{"compound": "MgZn3O4", "space_group": "Cm", "system": "V_{Mg}", "method": "r2SCAN with HSE06 band edges", "remark": "further charges may be stable", "(-/2-) thermodynamic transition level above the valence band edge [eV]": 1.80, "(-/2-) thermodynamic transition level below the conduction band edge [eV]": 1.28}